* Y9Zr4Rh4Sb13 (Imm2): PBEsol magnetic moment 0.00 μB per formula unit
* PdOsS3 (P-1): r²SCAN+rVV10 magnetic moment per formula unit 0.00 μB
* Mn2AsBr (R3m): rev-vdW-DF2 magnetic moment 0.00 μB/formula unit
* Ce2Ir3PdSi4 (P-4m2): r²SCAN (remark: another spin order may be lower) net magnetic moment 1.46 μB/formula unit